Crystal & Symmetry & System & Theory & Remark & Result \\
\hline
CaPt3O6 & Cmmm & at 600 K & DFT (r2SCAN) & - & third-order anharmonic force in classically sampled thermal configurations as a percent of the harmonic force 18; percentage share of four-phonon interactions in the scattering of heat-conducting phonons 9; percentage contribution of tunneling to thermal conductivity 2 \\
Th2CN & R-3m & - & DFT (r2SCAN) & - & modulus of rigidity (G) 88 GPa; elastic modulus 226 GPa \\
Ca$_2$ScBiO$_6$ & No. 225 & - & DFT-PBEsol & doubtful & m$_h$* (harmonic average over directions) 1.151 m_e \\
Ba$_3$Sr$_3$ZnIn$_2$ & No. 189 & - & DFT (r2SCAN) & - & Ba-5d N(E$_F$) per eV per Ba atom 1.08; Sr-4d N(E$_F$) per eV per Sr atom 0.54; Zn-3d N(E$_F$) per eV per Zn atom 0.005; In-5s N(E$_F$) per eV per In atom 0.018; In-5p N(E$_F$) per eV per In atom 1.08 \\
ScTiIrZn & No. 216 & - & DFT (r2SCAN) & - & bare conduction-electron plasma energy E$_p$ 2.36 eV; lowest plasmon energy 14.53 eV; plasmonic quality factor −ε$_1$/ε$_2$ at 633 nm 0.01; opaque-surface solar absorptance α$_{sol}$ 46 %; fraction of daylight transmitted by a 10-nm-thick film 36 %; mean imaginary dielectric constant ε₂ due to interband transitions at wavelengths of 800 to 2500 nm 43 \\
KAgNpBr$_6$ & No. 163 & - & hybrid DFT (HSE06) & - & calculated smallest valence-to-conduction band separation at the same k-point 2.37 eV \\
Ti$_3$C$_2$Si MAX phase & - & - & r2SCAN+SOC & - & average DOS within approximately ±0.4 eV of the Fermi level 0.303 states/eV per atom \\
PbMgCdBr6 & P-31c & - & r2SCAN+rVV10 & - & main component V$_{zz}$ of the EFG tensor at Pb -0.62 ×10²¹ V/m²; Pb-site field-gradient asymmetry parameter 0.00; main component V$_{zz}$ of the EFG tensor at Mg 0.00 ×10²¹ V/m²; main component V$_{zz}$ of the EFG tensor at Cd 0.65 ×10²¹ V/m²; Cd-site field-gradient asymmetry parameter 0.00; main component V$_{zz}$ of the EFG tensor at Br -19.0 ×10²¹ V/m² \\